Computed values

crystal & space group & case & theory & remark & result \\
\hline
Pt3Bi2Se2 & I213, #199 & - & HSE06 + spin-orbit coupling & - & undoped Seebeck coefficient with scattering by density of states (300 K) -2 μV/K; undoped Seebeck coefficient with scattering by density of states (600 K) -5 μV/K; undoped Seebeck coefficient with scattering by density of states (900 K) -10 μV/K \\
ordered Cs1.5Li0.5US3 & C2/m, #12 & - & r2SCAN+rVV10 & - & mean Bader basin volume (Cs) 35.2 Å³; mean Bader basin volume (Li) 4.5 Å³; mean Bader basin volume (U) 19.8 Å³; mean Bader basin volume (S) 32.6 Å³ \\
C16H20O3S & Cc & - & r2SCAN+rVV10 & - & mean Bader basin volume (C) 9.9 Å³; mean Bader basin volume (H) 6.6 Å³; mean Bader basin volume (O) 18.0 Å³; mean Bader basin volume (S) 7.0 Å³ \\
PuGa2 & P6/mmm & - & r2SCAN meta-GGA & - & interband ε2 (0.5 eV) 33; interband ε2 (0.75 eV) 22; interband ε2 (1 eV) 17; interband ε2 (1.25 eV) 20; interband ε2 (1.5 eV) 24; interband ε2 (2 eV) 20 \\
Y2HfO5 & C2/c, #15 & - & r2SCAN meta-GGA & without LO-TO splitting & highest zone-center phonon frequency 717 cm-1 \\
MgB2C2 & Cmce, #64 & native Mg interstitial (Mg_i), growth conditions giving the lowest defect formation energy & r2SCAN with HSE06 band edges & further charges may be stable & formation energy with Fermi level in mid gap 0.18 eV \\
Sn2PbCd2S5 & C2/m, #12 & - & r2SCAN meta-GGA & doubtful: the cell and its end members may not have kept one structure & energy of mixing from Pb3Cd2S5 and Sn3Cd2S5 in the C2/m structure -0.985 meV/atom \\
RbCu2SnCl8 & P-1, #2 & - & r2SCAN+U+rVV10 & - & energy above hull 47 meV/atom; density 3.25 g/cm³; formation energy with spin-orbit coupling -1.154 eV/atom \\
K2CaMgAs2 & P-4m2 & - & r2SCAN+rVV10 & - & electrons per atom (filled shells, K 3p) 6.0; band centre from the valence band top (filled shells, K 3p) -14.13 eV; electrons per atom (filled shells, As 4s) 1.8; band centre from the valence band top (filled shells, As 4s) -8.91 eV; electrons per atom (filled shells, As 4p) 4.9; band centre from the valence band top (filled shells, As 4p) -0.73 eV \\
CuCd2GaSe4 & I-4 & - & SevenNet-l3i5 (machine-learned potential) & - & lowest optical phonon at the zone centre (negative if imaginary) 48.37 cm⁻¹ \\
La3Ga3Al & C2/m, #12 & - & r2SCAN+rVV10 & - & formation energy -0.7 eV/atom \\
InAl3BAs5 & R3m, #160 & Ga atom occupying an In lattice site (Ga_In), on 1 of 4 sublattice sites & HSE06 hybrid DFT & - & calculated widest gap near the Fermi level 0.501 eV; calculated gap between filled and empty levels 0.501 eV \\
Pd3H2 & R-3c, #167 & spin-orbit: if heavy & r2SCAN with the coupling to phonons & - & Sommerfeld coefficient γ in r2SCAN, with any correction for spin-orbit coupling 4.40 mJ/(mol K²) \\
RbCr5S8 & C2/m, #12 & - & r2SCAN meta-GGA & - & mean phonon frequency (Rb) 66 cm-1; mean phonon frequency (Cr) 230 cm-1; mean phonon frequency (S) 266 cm-1 \\
PtGeTe & P213 & (001) surface, 6.3 Å film & r2SCAN meta-GGA & - & mean distance to the nearest neighbour 2.467 Å; distance between the film's outermost nuclei 4.779 Å; shortest distance between two atoms 2.365 Å \\
BiNbO4 & Cmc21 & - & r2SCAN meta-GGA & has imaginary modes & most imaginary phonon frequency -117 cm-1; highest phonon frequency 939 cm-1; highest longitudinal phonon frequency at gamma 939 cm-1 \\
YCoAl2 & Cmcm, #63 & - & LDA (VWN) & - & calculated band gap 0.0 eV \\
Sn3O4 (tritin tetroxide) & P42/mbc, #135 & N atom occupying an O lattice site (N_O), Wyckoff site 8h, x = 0.1, y = 0.62, z = 0 & HSE06 hybrid DFT & further charges may be stable & transition level above valence band (0/-1) 0.45 eV; transition level below conduction band (0/-1) 1.90 eV \\
In3Sb2Te & P63/mmc & - & PET-MAD-S 1.6 (machine-learned potential) & - & formation energy -0.2 eV/atom \\
SrCdHf7O16 & R3 & - & r2SCAN meta-GGA & - & formation energy -3.5 eV/atom \\
C3H5N5O3Zn & Cc, #9 & - & r2SCAN+rVV10 & - & elastic constant (C46) 4.2 GPa \\
Hg(IO3)2 & P21 & - & r2SCAN and r2SCAN+rVV10 & - & largest Pockels coefficient 8.53 pm/V; largest n3r 84.3 pm/V; largest n3r over the permittivity along the field 5.84 pm/V \\
C12H19NO7 & P21, #4 & - & r2SCAN+rVV10 & - & calculated least direct gap 4.82 eV \\
YCo4Sn6 & I-42m & - & DFT (PBEsol) & - & density of states within about 0.4 eV of the Fermi level 0.588 states/eV per atom \\
ZnBe3Se4 & P-43m, #215 & Zn on the Be site (Zn_Be), growth conditions giving the lowest defect formation energy & r2SCAN with HSE06 band edges & - & formation energy with Fermi level in mid gap 0.08 eV \\
YScIr2Ga4 & Amm2 & - & r2SCAN meta-GGA & - & field gradient Vzz (Y) -8.30 ×10²¹ V/m²; field gradient's asymmetry (Y) 0.74; field gradient Vzz (Sc) -3.81 ×10²¹ V/m²; field gradient's asymmetry (Sc) 0.73; quadrupole coupling size (Sc) 20.3 MHz; highest NQR line (Sc) 4.10 MHz \\
AgMgCo2F8 & Amm2 & - & r2SCAN+U and HSE06 & - & highest polar longitudinal frequency 567 cm-1 \\
Zr3MoAl2N2 & P3m1, #156 & - & DFT (PBEsol) & - & formation energy -1.0 eV/atom \\
TaNb2Te4S2 & P3m1, #156 & - & r2SCAN+rVV10 & - & mean Bader basin volume (Ta) 13.8 Å³; mean Bader basin volume (Nb) 15.4 Å³; mean Bader basin volume (Te) 32.3 Å³; mean Bader basin volume (S) 27.1 Å³ \\
K2AgSb & Cmcm & Ba on K's site, in the growth that favours it most & r2SCAN+rVV10 with HSE06 band edges & - & formation energy with Fermi level in mid gap 0.38 eV \\
HfOsWSe6 & P1, #1 & - & HSE06+D3 & - & volume 20 Å³/atom \\
LiScPb2O6 & P-31m & - & LAK & doubtful: it includes the strain energy of another functional's geometry & formation energy -1.8 eV/atom \\